Crystal & Space group & System & Functional & Remark & Electron band mass [m₀] \\
\hline
CsCaYF$_6$ & Imma, No. 74 & - & DFT-r2SCAN & - & 0.60 \\
NiGeSe$_3$ & C2/m, No. 12 & - & r²SCAN+rVV10 & - & 0.56 \\
LaScAg$_2$F$_8$ & I4/mmm, No. 139 & - & BLYP & - & 0.59 \\
Rb$_2$TcH$_9$ & P$\bar{6}$2m, No. 189 & - & DFT-r2SCAN & - & 3.30 \\
HfSn$_4$Se$_{10}$ & P$\bar{3}$m1, No. 164 & - & optB88-vdW & - & 0.45 \\
PbNi(SeO$_3$)$_2$ & Cmc2$_1$, No. 36 & - & r²SCAN+U & - & 4.90 \\
BeCdGe$_2$P$_4$ & I$\bar{4}$, No. 82 & - & PBEsol+D3 & - & 0.26 \\
NdP$_5$O$_{14}$ & P2$_1$/c, No. 14 & - & DFT-r2SCAN & - & 0.58 \\
Li$_3$USn$_2$Se$_6$ & C2/m, No. 12 & - & DFT-r2SCAN & - & 7.30 \\
Tl2NpBr6 & P-31m & - & r²SCAN+rVV10 & - & 26.00 \\
CaK$_2$Se$_2$ & P$\bar{3}$m1, No. 164 & - & PBEsol+D3(BJ) & - & 0.24 \\
SnBrI & Pnma, No. 62 & - & DFT-HSE06 & doubtful & 0.44 \\
C$_{34}$H$_{20}$F$_4$O$_2$ & P$\bar{1}$, No. 2 & under 1.5 GPa & rVV10 & doubtful & 2.07 \\
cyclododecasulfur (S) & - & under 4.5 GPa & rev-vdW-DF2 & - & 0.42 \\
C3Cl3N3 & C2/c & - & HSE06+D3 & - & 2.27 \\
CuCdGaS$_3$ & Cm, No. 8 & - & DFT-r2SCAN & - & 0.16 \\
PtN$_2$ & Pa$\bar{3}$, No. 205 & +0.5% uniaxial deformation along [001] & LAK & - & 0.59 \\
Na$_2$PbTeO$_6$ & Pnn2, No. 34 & - & DFT-r2SCAN & - & 0.42 \\
Nd$_4$Si$_3$S$_{12}$ & R3c, No. 161 & - & DFT-r2SCAN & - & 1.80 \\
La2AlVO6 & P21/c & - & r²SCAN+U & - & 2.60 \\
AsCl$_3$ & P2$_1$/c, No. 14 & under 8 GPa & GLLB-SC & doubtful & 1.33 \\
2H-WTe2 & P63/mmc & at 4 GPa & LAK & - & 0.38 \\
Sc$_2$InAl$_2$N$_5$ & C2/m, No. 12 & - & mTASK & - & 0.56 \\
BaMg$_3$(CO$_3$)$_4$ & R32, No. 155 & - & DFT-r2SCAN & - & 2.50 \\